At the hybrid DFT (HSE06) level, SiO2 [P1] shows a volume of the unit cell (12 atoms) of 205.2 Å³.

According to PET-MAD-S 1.6 (machine-learned potential), ZrNiAl [P-62m, #189] has a cell volume of 143.3 Å³ and a number of atoms in the cell of 9.

At the DFT (r2SCAN) level, MnCo2Sn [P4/mmm, #123] shows a unit cell volume (Z = 1) of 53.16 Å³ and a volume per atom of 13.29 Å³.

According to PET-OMAD-S+D3(BJ) (machine-learned potential), Ga2TeSe2 [Cm, #8] has a unit cell volume (Z = 4) of 491.7 Å³.

At the DFT-PBEsol level, AlNbO4 [Cmmm, #65] shows a cell volume V of 123.6 Å³ and a number of formula units Z of 2.

According to DFT (r2SCAN), CaMg3Ni2 [P6/mmm, #191] has a unit-cell volume of 347.8 Å³ and a number of formula units Z of 3.

At the MS0 level, cubic perovskite BaMoO3 shows a unit cell volume (5 atoms) of 66.17 Å³ and a volume per atom of 13.23 Å³.

According to r²SCAN+D3(BJ), H4SnP2F2 [C2/m, #12] has a conventional cell volume of 256.8 Å³, a number of formula units Z of 2 and a volume per atom of 14.27 Å³.

At the r²SCAN+D3(BJ) level, Al3P2Sb [P3m1, #156] shows a unit cell volume of 137.6 Å³ and a number of formula units Z of 1.

According to MACE-MPA-0 (machine-learned potential), Ba4SbBiO [I4mm, #107] has a cell volume V of 538.3 Å³ and a number of atoms in the cell of 14.

According to DFT (r2SCAN), Pt2Ag7 [P-62m, #189] has a unit cell volume (9 atoms) of 152.7 Å³.

According to r²SCAN+U, HoMnO3 [P6_3cm, #185] has a unit cell volume (30 atoms) of 368.1 Å³.

At the r²SCAN+rVV10 level, MgPSe2S [C2/m, #12] shows a unit cell volume of 459.4 Å³, a number of formula units Z of 4 and a volume per atom of 22.97 Å³.

At the hybrid DFT (HSE06) level, Ca3In2Al [Cmmm, #65] shows a volume of the conventional unit cell of 332.7 Å³, a number of atoms in the cell of 12 and a volume per atom of 27.72 Å³.

According to PET-OMAD-S (machine-learned potential), Ti2MoP2 [P4/mbm] has a cell volume V (Z = 2) of 137.3 Å³ and a volume per atom of 13.73 Å³.

According to DFT-PBEsol, LiNbRuSi [F-43m, #216] has a unit cell volume of 214.4 Å³ and a number of atoms in the cell of 16.